First-principles data

| Formula | Space group | Case | lab value | Functional | Result |
|---|---|---|---|---|---|
| monoclinic Ga₄NAsPSb | C2, No. 5 | - | - | HSE06 | calculated band gap 1.4 eV |
| monoclinic Zn₂VIO₇ | Pc, No. 7 | - | - | r²SCAN | oxygen 2p occupation number per atom 5.0; band center ε_2p − E_VBM of occupied O states -2.59 eV |
| PrCuO2 | R-3m | - | - | r²SCAN | energy separation ΔE to the next valence band 0.00 eV |
| GdYCu2O2Te2 | P4mm | - | - | r²SCAN | enthalpy of formation -2.0 eV per atom |
| tetragonal HgCu₄ | I4/m, No. 87 | +2% uniaxial strain parallel to [110] | - | r²SCAN | length of lattice vector c 3.644 Å; density 11.30 g/cc; average nearest-neighbor distance 2.573 Å; minimum first-shell coordination distance d_min of Cu 2.546 Å; distance from copper to the furthest atom in its first coordination sphere 2.848 Å; average transverse strain -0.789 % |
| tetragonal Cu₂MgTiS₄ | I-42m, No. 121 | V_Cu center | - | DD-RSH-CAM | (1-/0) level relative to the valence band maximum 0.90 eV; (1-/0) level's depth below the conduction band minimum 1.73 eV |
| triclinic C₂₀H₁₈N₂O₂S₂ | P-1, No. 2 | - | - | r2SCAN+rVV10 | enthalpy of formation -0.1 eV per atom |
| chalcopyrite AgInS2 | I-42d | Al substituting for In, 1 in 8 | undoped AgInS2 (chalcopyrite, I-42d): band gap = 1.9 eV (direct, at unspecified low temperature, electroreflectance) | PBEsol | calculated maximum gap around the Fermi energy 0.434 eV; calculated gap between the highest occupied and lowest unoccupied levels 0.434 eV |
| cubic Cs₂AgInAt₆ | Fm-3m, No. 225 | - | - | r2SCAN+rVV10 | plasma frequency 1.02 eV; √⟨v_F²⟩ 3.02 ×10⁵ m/s; bulk resistivity × electron mean free path 170 ×10⁻¹⁶ Ω m² |
| monoclinic Pa₅Zr | C2/m, No. 12 | - | - | r²SCAN | plasma frequency 4.75 eV; √⟨v_F²⟩ 3.44 ×10⁵ m/s; bulk resistivity × electron mean free path 8.29 ×10⁻¹⁶ Ω m²; min. plasma freq. 3.72 eV; largest principal plasma frequency 5.78 eV; resistivity–mean free path product along the best axis 6.36 ×10⁻¹⁶ Ω m² |
| orthorhombic Ga₄P₂AsSb | Pmm2, No. 25 | - | - | PBEsol | polycrystalline shear modulus in the Voigt-Reuss-Hill approximation 43.42 GPa; Young's modulus (Voigt–Reuss–Hill average) 108.0 GPa; Poisson's ratio (Hill) 0.244; empirical Vickers hardness estimate 6.556 GPa; longitudinal sound velocity v_l (polycrystalline) 5.106 km/s |
| monoclinic BaAu₂Sb₂ (001) | P2₁/m, No. 11 | top layer half a layer of Sb, then Au | - | r2SCAN+rVV10 | electron work function 4.2 eV |